{"compound": "Ni₅RuRh₄", "space_group": "No. 12", "method": "DFT (r2SCAN)", "ΔE_hull [meV/atom]": 57, "cohesion energy [eV/atom]": 5.08, "DOS at EF [per eV per atom]": 1.00, "bare linear specific-heat coefficient γb [mJ/(mol K²)]": 23.6, "density [g cm⁻³]": 10.84}
{"compound": "amorphous Al59Sr29Hf12 oxide", "method": "r²SCAN+rVV10", "remark": "a learned potential made the glass", "vibrational entropy at room temperature [k_B per atom]": 2.20, "zero-point energy [meV/atom]": 76.8}
{"compound": "Rb2NpIr3O12", "space_group": "R-3m", "method": "DFT (r2SCAN)", "ΔE_hull [meV/atom]": 22, "cohesion energy [eV/atom]": 4.93, "DOS at EF [per eV per atom]": 0.26, "bare linear specific-heat coefficient γb [mJ/(mol K²)]": 11.2, "density [g cm⁻³]": 7.16, "E_form (SOC) [eV/atom]": -1.564}
{"compound": "ordered ZrGe₀.₇₅Si₀.₂₅", "space_group": "No. 6", "method": "DFT (r2SCAN)", "ΔE_hull [meV/atom]": 5, "cohesion energy [eV/atom]": 5.78, "DOS at EF [per eV per atom]": 0.18, "bare linear specific-heat coefficient γb [mJ/(mol K²)]": 0.86, "density [g cm⁻³]": 6.85}
{"compound": "LaAlSe₂", "space_group": "No. 6", "method": "DFT (r2SCAN)", "CV at 50 K [J/(mol K)]": 33.6, "CV at 100 K [J/(mol K)]": 67.2, "CV at 200 K [J/(mol K)]": 88.8, "CV at 298 K [J/(mol K)]": 94.4, "CV at 600 K [J/(mol K)]": 98.4, "CV at 1000 K [J/(mol K)]": 99.2}
{"compound": "a-Si₀.₆₆La₀.₃₄OxNy (N/(N+O) = 0.26)", "method": "r²SCAN+rVV10", "remark": "a learned potential made the glass", "vibrational entropy at room temperature [k_B per atom]": 2.04, "zero-point energy [meV/atom]": 89.0}
{"compound": "a-La₀.₆Zr₀.₄OxNy (N/(N+O) = 0.05)", "method": "r²SCAN+rVV10", "remark": "a learned potential made the glass", "vibrational entropy at room temperature [k_B per atom]": 2.84, "zero-point energy [meV/atom]": 56.2}
{"compound": "BeAl₂O₄", "space_group": "No. 62", "method": "DFT (r2SCAN)", "phonon contribution to the entropy (T = 50 K) [J/(mol K)]": 0.7, "phonon contribution to the entropy (T = 100 K) [J/(mol K)]": 5.6, "phonon contribution to the entropy (T = 200 K) [J/(mol K)]": 31.5, "phonon contribution to the entropy (T = 298 K) [J/(mol K)]": 65.1, "phonon contribution to the entropy (T = 600 K) [J/(mol K)]": 156.1, "phonon contribution to the entropy (T = 1000 K) [J/(mol K)]": 237.3, "experiment": "standard entropy = 15.58 cal/(mol K) (chrysoberyl, orthorhombic, 298 K)"}
{"compound": "TiNb₂V", "space_group": "No. 123", "method": "DFT (r2SCAN)", "ΔE_hull [meV/atom]": 73, "cohesion energy [eV/atom]": 5.51, "DOS at EF [per eV per atom]": 1.20, "bare linear specific-heat coefficient γb [mJ/(mol K²)]": 11.32, "density [g cm⁻³]": 6.99}
{"compound": "antifluorite Na₂Se", "method": "PET-OMAD-S (machine-learned potential)", "mean linear expansion coefficient α at room temperature [10⁻⁶/K]": 31.21, "Grüneisen parameter at room temperature": 1.449, "isobaric heat capacity at room temperature [J/(mol K)]": 74.94, "298.15 K entropy [J/(mol K)]": 113.34}
{"compound": "Co₂HfSi₂", "space_group": "No. 139", "method": "PBEsol+DMFT", "linear specific heat coefficient γ [mJ/(mol K²)]": 7.415}
{"compound": "MoPt2GeSi2", "space_group": "Pmc21", "method": "DFT (r2SCAN)", "ΔE_hull [meV/atom]": 5, "cohesion energy [eV/atom]": 5.59, "DOS at EF [per eV per atom]": 0.20, "bare linear specific-heat coefficient γb [mJ/(mol K²)]": 2.76, "density [g cm⁻³]": 11.27, "E_form (SOC) [eV/atom]": -0.534}
{"compound": "PdSnP", "space_group": "P21/c", "method": "DFT (r2SCAN)", "ΔE_hull [meV/atom]": 78, "cohesion energy [eV/atom]": 3.92, "DOS at EF [per eV per atom]": 0.14, "bare linear specific-heat coefficient γb [mJ/(mol K²)]": 0.99, "density [g cm⁻³]": 7.35, "E_form (SOC) [eV/atom]": -0.337}
{"compound": "Ti₂Fe₅SiB₂", "space_group": "No. 127", "method": "DFT (r2SCAN)", "ΔE_hull [meV/atom]": 154, "cohesion energy [eV/atom]": 5.37, "DOS at EF [per eV per atom]": 0.32, "bare linear specific-heat coefficient γb [mJ/(mol K²)]": 7.6, "density [g cm⁻³]": 6.92}
{"compound": "La₂Ta₃Ge₄", "space_group": "No. 14", "method": "DFT (r2SCAN)", "ΔE_hull [meV/atom]": 70, "cohesion energy [eV/atom]": 5.83, "DOS at EF [per eV per atom]": 0.55, "bare linear specific-heat coefficient γb [mJ/(mol K²)]": 11.61, "density [g cm⁻³]": 10.18, "E_form (SOC) [eV/atom]": -0.590}
{"compound": "TiNbTe", "space_group": "No. 129", "method": "PBEsol+DMFT", "linear specific heat coefficient γ [mJ/(mol K²)]": 7.089}
{"compound": "Hf₂ZrCoCu₂Al₃", "space_group": "No. 38", "method": "PBEsol+DMFT", "linear specific heat coefficient γ [mJ/(mol K²)]": 14.895}
{"compound": "Y₂AlSn₂", "space_group": "No. 127", "method": "DFT (r2SCAN)", "ΔE_hull [meV/atom]": 104, "cohesion energy [eV/atom]": 4.27, "DOS at EF [per eV per atom]": 0.52, "bare linear specific-heat coefficient γb [mJ/(mol K²)]": 6.15, "density [g cm⁻³]": 5.84, "E_form (SOC) [eV/atom]": -0.605}
{"compound": "Cs₂Sn₂O₃", "space_group": "No. 62", "method": "r²SCAN+rVV10", "phonon contribution to the entropy (T = 50 K) [J/(mol K)]": 50.4, "phonon contribution to the entropy (T = 100 K) [J/(mol K)]": 109.9, "phonon contribution to the entropy (T = 200 K) [J/(mol K)]": 193.9, "phonon contribution to the entropy (T = 298 K) [J/(mol K)]": 252.0, "phonon contribution to the entropy (T = 600 K) [J/(mol K)]": 364.7, "phonon contribution to the entropy (T = 1000 K) [J/(mol K)]": 452.2}
{"compound": "anti-ThCr2Si2-type Gd₂BiO₂", "method": "r²SCAN, harmonic", "ratio of upper to lower edge energy of the lowest-energy phonon gap with the r2SCAN meta-GGA (taken as 1 if gapless)": 1.57, "r2SCAN-calculated energy of zero-point motion [meV/atom]": 43.2, "vibrational contribution to the entropy at 298 K using the r²SCAN functional [J/(mol K)]": 161.0}
{"compound": "paramontroseite VO₂", "space_group": "No. 62", "method": "PBEsol+DMFT", "linear specific heat coefficient γ [mJ/(mol K²)]": 27.246}
{"compound": "Hf₂CoCu", "space_group": "No. 11", "method": "DFT (r2SCAN)", "ΔE_hull [meV/atom]": 62, "cohesion energy [eV/atom]": 5.57, "DOS at EF [per eV per atom]": 0.60, "bare linear specific-heat coefficient γb [mJ/(mol K²)]": 5.68, "density [g cm⁻³]": 12.25, "E_form (SOC) [eV/atom]": -0.241}
{"compound": "La₂YScTe₄", "space_group": "No. 10", "method": "r²SCAN+rVV10", "ΔE_hull [meV/atom]": 37, "cohesion energy [eV/atom]": 5.00, "DOS at EF [per eV per atom]": 0.64, "bare linear specific-heat coefficient γb [mJ/(mol K²)]": 12.16, "density [g cm⁻³]": 6.32, "E_form (SOC) [eV/atom]": -1.611}
{"compound": "rock-salt CaTe", "method": "DFT (r2SCAN)", "mean linear expansion coefficient α at room temperature [10⁻⁶/K]": 14.96, "Grüneisen parameter at room temperature": 1.464, "isobaric heat capacity at room temperature [J/(mol K)]": 49.20, "298.15 K entropy [J/(mol K)]": 80.54, "experiment": "standard entropy = 80.8 J/(mol K) (B1, 298.15 K)"}